Computed values

| Compound | Space group | Method | Result |
|---|---|---|---|
| interface between Ti3Cu4 and AlP(110) | - | DFT (r2SCAN) | interface energy 0.29 J/m² |
| Br4 I2 K2 Se1 | I4/m | r2SCAN+rVV10 | quadrupole coupling size (Br) 354 MHz; highest NQR line (Br) 177 MHz |